First-principles data

Ti₃Ir₂NiAl₃ (P6̄2m, no. 189) was studied in r2SCAN, where its cell volume (Z = 1) equals 132.3 Å³ and its volume per atom equals 14.70 Å³. Within vdW-DF2, GaAl₂BN₄ (I4̄2m, no. 121) is found to have a cell volume of 158.5 Å³ and a number of atoms in the cell of 16. Within Stillinger-Weber (force field), CdHgZn2S4 (P3m1) is found to have a cell volume (16 atoms) of 355.8 Å³. ScHfIr₂ (I4/mmm, no. 139) was studied in r2SCAN, where its cell volume equals 135.8 Å³ and its number of atoms in the cell equals 8. B20 ruthenium monosilicide was studied in LDA, where its cell volume equals 102.2 Å³ and its number of atoms in the cell equals 8. Within PET-OMat-S (machine-learned potential), Ag₂InGaTe₄ (I4̄2m, no. 121) is found to have a cell volume of 533.9 Å³ and a number of formula units Z of 2. PbCaTi₂O₆ (P4/mmm, no. 123) was studied in PBE, where its cell volume (Z = 1) equals 121.1 Å³. B2 barium telluride was studied in r2SCAN, where its cell volume (Z = 1) equals 76.36 Å³. Within r2SCAN, MgP2 (Cmce) is found to have a cell volume of 675.4 Å³ and a number of atoms in the cell of 36. Within PET-OMat-S (machine-learned potential), Au₃Li₄ (Immm, no. 71) is found to have a cell volume of 214.5 Å³ and a number of atoms in the cell of 14. CuSn₄ (Ccce, no. 68) was studied in PBEsol, where its cell volume equals 464.8 Å³ and its number of atoms in the cell equals 20. Li₂PbNb₂O₇ (I4/mmm, no. 139) was studied in PBE, where its cell volume (Z = 2) equals 292.7 Å³ and its volume per atom equals 12.20 Å³.